{"formula": "Cu2SiTeS2", "sg": "Cmc21", "xc": "r2SCAN", "cell volume [Å³]": 482.2, "number of atoms in the cell": 24, "volume per atom [Å³]": 20.09}
{"formula": "P", "sg": "#221", "xc": "LDA", "cell volume [Å³]": 14.05, "number of atoms in the cell": 1}
{"formula": "Ge", "sg": "#139", "xc": "r2SCAN", "cell volume (8 atoms) [Å³]": 193.6}
{"formula": "Zn₅Ag₅Sr₂", "sg": "#47", "xc": "r2SCAN", "cell volume (Z = 1) [Å³]": 238.8}